Task: estimate the DFT (r2SCAN) result for Lu(IO3)F2 (C2).
Answer: nearest-neighbour bond length d(I–O) 1.81 Å and nearest-neighbour bond length d(Lu–F) 2.21 Å

Q: What does r²SCAN+rVV10 give for RbCdInBr6 (No. 149)?
A: The nearest-neighbour bond length d(In–Br) is 2.69 Å, the nearest-neighbour bond length d(Cd–Br) is 2.77 Å and the nearest-neighbour bond length d(Rb–Br) is 3.37 Å.

Task: estimate the DFT (r2SCAN) result for FeGaAl (Pmmm).
Answer: nearest-neighbour bond length d(Fe–Ga) 2.47 Å and nearest-neighbour bond length d(Fe–Al) 2.49 Å

Task: estimate the DFT (r2SCAN) result for Zr6CuAs2 (No. 189).
Answer: nearest-neighbour bond length d(Zr–Cu) 2.63 Å and nearest-neighbour bond length d(Zr–As) 2.84 Å

Q: What does r²SCAN+rVV10 give for K2EuI4 (No. 55)?
A: The nearest-neighbour bond length d(Eu–I) is 3.20 Å and the nearest-neighbour bond length d(K–I) is 3.47 Å.

Q: What does DFT (r2SCAN) give for CuZnP (R3m)?
A: The nearest-neighbour bond length d(Cu–P) is 2.30 Å and the nearest-neighbour bond length d(Zn–P) is 2.35 Å.

Task: estimate the DFT (r2SCAN) result for Y6CSe3S2 (No. 12).
Answer: nearest-neighbour bond length d(Y–C) 2.52 Å, nearest-neighbour bond length d(Y–S) 2.75 Å and nearest-neighbour bond length d(Y–Se) 2.87 Å

Task: estimate the r²SCAN+rVV10 result for NbOCl3 (No. 136).
Answer: nearest-neighbour bond length d(Nb–O) 1.91 Å and nearest-neighbour bond length d(Nb–Cl) 2.28 Å

Q: What does DFT (r2SCAN) give for CaRh4In6 (No. 121)?
A: The nearest-neighbour bond length d(Rh–In) is 2.60 Å and the nearest-neighbour bond length d(Ca–Rh) is 3.29 Å.

Q: What does r²SCAN+U give for Fr3WF8 (No. 121)?
A: The nearest-neighbour bond length d(W–F) is 2.00 Å and the nearest-neighbour bond length d(Fr–F) is 3.01 Å.

Q: What does DFT (r2SCAN) give for SrPd2InSi (No. 129)?
A: The nearest-neighbour bond length d(Pd–Si) is 2.41 Å, the nearest-neighbour bond length d(Pd–In) is 2.82 Å and the nearest-neighbour bond length d(Sr–Pd) is 3.29 Å.

Task: estimate the DFT (r2SCAN) result for ScRh2Ge (P4/mmm).
Answer: nearest-neighbour bond length d(Rh–Ge) 2.71 Å and nearest-neighbour bond length d(Sc–Rh) 2.71 Å

Q: What does DFT (r2SCAN) give for La3In5 (No. 63)?
A: The closest In–In contact distance is 3.02 Å and the nearest-neighbour bond length d(La–In) is 3.25 Å.

Task: estimate the DFT (r2SCAN) result for PdPt2Cu (No. 166).
Answer: nearest-neighbour bond length d(Pt–Cu) 2.63 Å and closest Pd–Pd contact distance 2.73 Å

Task: estimate the DFT (r2SCAN) result for ScMg3 (No. 123).
Answer: closest Mg–Mg contact distance 3.13 Å and nearest-neighbour bond length d(Sc–Mg) 3.20 Å

Task: estimate the r²SCAN+rVV10 result for Ba3Te2Se (No. 71).
Answer: nearest-neighbour bond length d(Ba–Se) 3.34 Å and nearest-neighbour bond length d(Ba–Te) 3.45 Å

Q: What does DFT (r2SCAN) give for LaMgAu4In2 (No. 166)?
A: The nearest-neighbour bond length d(Au–In) is 2.81 Å, the nearest-neighbour bond length d(Mg–Au) is 2.82 Å and the nearest-neighbour bond length d(La–Au) is 3.17 Å.

Task: estimate the DFT (r2SCAN) result for ThCr2Si2-type BaCo2As2.
Answer: nearest-neighbour bond length d(Co–As) 2.32 Å and nearest-neighbour bond length d(Ba–As) 3.40 Å

Task: estimate the DFT (r2SCAN) result for KBe2P3O10 (C2/c).
Answer: nearest-neighbour bond length d(P–O) 1.50 Å, nearest-neighbour bond length d(Be–O) 1.61 Å and nearest-neighbour bond length d(K–O) 2.82 Å

Q: What does DFT (r2SCAN) give for LaAg2SnSi (No. 107)?
A: The nearest-neighbour bond length d(Ag–Si) is 2.59 Å, the nearest-neighbour bond length d(Sn–Si) is 2.59 Å and the nearest-neighbour bond length d(La–Si) is 3.37 Å.

Task: estimate the DFT (r2SCAN) result for Ni4CuGa3 (No. 123).
Answer: nearest-neighbour bond length d(Ni–Ga) 2.48 Å and nearest-neighbour bond length d(Ni–Cu) 2.50 Å

Task: estimate the DFT (r2SCAN) result for La2ZnSnO6 (No. 148).
Answer: nearest-neighbour bond length d(Sn–O) 2.05 Å, nearest-neighbour bond length d(Zn–O) 2.09 Å and nearest-neighbour bond length d(La–O) 2.38 Å

Task: estimate the DFT (r2SCAN) result for ThPd (Pnma).
Answer: closest Pd–Pd contact distance 2.96 Å and nearest-neighbour bond length d(Th–Pd) 3.03 Å

Q: What does DFT (r2SCAN) give for SrNdCuS3 (No. 62)?
A: The nearest-neighbour bond length d(Cu–S) is 2.33 Å, the nearest-neighbour bond length d(Nd–S) is 2.80 Å and the nearest-neighbour bond length d(Sr–S) is 3.03 Å.